First-principles data

Q: What does PBE give for CdS in Cmc21?
A: The cell volume is 209.4 Å³, the number of formula units Z is 4 and the volume per atom is 26.18 Å³.

Q: What does r2SCAN0 give for CaB6 in Pm-3m?
A: The cell volume is 70.35 Å³, the number of atoms in the cell is 7 and the volume per atom is 10.05 Å³.